First-principles data

formula  symmetry  case  experimental value  method  remark  ω_max(Γ) [cm-1]
Hf3Cu4Si2  No. 189  -  -  DFT-r2SCAN  without LO-TO splitting  377
Ba2Sc3GaO8  No. 143  -  -  MACE-MPA-0+D3(BJ) (machine-learned potential)  without LO-TO splitting  863
SnO2  Pbca  +0.5% biaxial strain in the (001) plane  unstrained SnO2 (rutile, P42/mnm): highest zone-centre phonon = 782 cm⁻¹ (single crystal, B2g, Raman active)  rigid-ion Morse (force field)  doubtful: this method may have relaxed the cell to another structure than the given one; without LO-TO splitting  814
GaCrMoO6  No. 102  -  -  r²SCAN+U  without LO-TO splitting  824
NiAs-type NbS  -  -  -  vdW-DF3-opt1  without LO-TO splitting  390
CsRbHCl  No. 160  +1.6% biaxial strain in the (0001) plane, other dimensions held  -  DFT (LDA)  without LO-TO splitting  568
In2Ga2AsSbP2  No. 6  at 1 GPa  -  DFT-PBEsol  without LO-TO splitting  361
Sn6SSeTe4  No. 164  -  -  MACE-MPA-0 (machine-learned potential)  without LO-TO splitting  179